{"formula": "tetragonal Y5Ag2Bi", "sg": "I4/mcm", "xc": "DFT (PBEsol)", "cell volume (Z = 4) [Å³]": 845.8}
{"formula": "monoclinic NaHS", "sg": "P21/m", "xc": "CAM-B3LYP", "cell volume (Z = 2) [Å³]": 103.8}
{"formula": "orthorhombic Ba2HgS5", "sg": "Pnma", "xc": "PBE0", "cell volume [Å³]": 902.4, "number of atoms in the cell": 32, "volume per atom [Å³]": 28.20}
{"formula": "hexagonal Sc2CuAl3", "sg": "P-6m2", "xc": "MACE-MPA-0 (machine-learned potential)", "cell volume [Å³]": 106.6, "number of atoms in the cell": 6}